Ta5B6 (Cmmm, orthorhombic) / DFT-r2SCAN / cell volume V (Z = 2) 234.1 Å³
Au2PdSn (Fm-3m, cubic) / DFT-PBEsol / cell volume V 279.5 Å³ / number of formula units Z 4
Ti6GeSi2 (P-62m) / DFT-PBEsol / cell volume V (Z = 1) 139.6 Å³
Na3Sn5 (I4/mmm) / DFT-r2SCAN / cell volume V 413.9 Å³ / number of formula units Z 2
Ti3Te (Pm-3n, cubic) / SG4 / cell volume V (Z = 2) 134.9 Å³ / volume per atom 16.86 Å³
Zn7BeTeSe7 (P3m1, trigonal) / DFT-r2SCAN / cell volume V 364.6 Å³ / number of formula units Z 1
AuCd-type MoPt / MACE-MPA-0 (machine-learned potential) / cell volume V 60.82 Å³ / number of formula units Z 2
NbSiGeC (R3m, rhombohedral) / DFT-PBE / cell volume V (hexagonal axes, 12 atoms) 205.2 Å³ / volume per atom 17.10 Å³
A15 trimolybdenum silicide / DFT-r2SCAN / cell volume V (8 atoms) 116.9 Å³ / volume per atom 14.62 Å³
BaCaAs (I4/mmm) / r2SCAN+rVV10 / cell volume V (Z = 4) 384.6 Å³
Ta3Nb2C5 (Cm) / MACE-MPA-0 (machine-learned potential) / cell volume V (20 atoms) 234.3 Å³
cadmium perrhenate (P-3m1, trigonal) / DFT-r2SCAN / cell volume V (11 atoms) 199.9 Å³